Computed values

ordered PbZr₀.₅Ti₀.₅O₃ (I4mm, No. 107) by G₀W₀@r2SCAN (with r2SCAN's spin-orbit coupling added) => smallest vertical gap minus band gap by single-shot GW including spin-orbit effects 0.23 eV